Cu2BCl6 (Ibam); r2SCAN+U+rVV10; dNN(B–Cl) 1.86 Å; dNN(Cu–Cl) 2.19 Å